Simulation summary

tetragonal Ti8In in I4/mmm; DFT (r2SCAN); reflectance (450 nm): 50 %; reflectance (550 nm): 56 %; reflectance (633 nm): 58 %; reflectance (650 nm): 59 %
NiCu in P-6m2; DFT (r2SCAN); reflectance (450 nm): 60 %; reflectance (550 nm): 64 %; reflectance (633 nm): 66 %; reflectance (650 nm): 66 %
Sr2In3Sn3 in Pmmm; DFT (r2SCAN); reflectance (450 nm): 77 %; reflectance (550 nm): 76 %; reflectance (633 nm): 78 %; reflectance (650 nm): 78 %
FeCo3Ga2 in P4/mmm; DFT (r2SCAN); reflectance (450 nm): 57 %; reflectance (550 nm): 56 %; reflectance (633 nm): 54 %; reflectance (650 nm): 52 %
TiAu6Al2 in Fmmm; DFT (r2SCAN); reflectance (450 nm): 53 %; reflectance (550 nm): 54 %; reflectance (633 nm): 57 %; reflectance (650 nm): 57 %
monoclinic MgInSn4 in P21/c; DFT (r2SCAN); reflectance (450 nm): 83 %; reflectance (550 nm): 83 %; reflectance (633 nm): 83 %; reflectance (650 nm): 84 %
tetragonal Mg4Ag5In in P4/mmm; DFT (r2SCAN); reflectance (450 nm): 78 %; reflectance (550 nm): 76 %; reflectance (633 nm): 73 %; reflectance (650 nm): 72 %
orthorhombic YNiPd in Imma; DFT (r2SCAN); reflectance (450 nm): 57 %; reflectance (550 nm): 63 %; reflectance (633 nm): 65 %; reflectance (650 nm): 64 %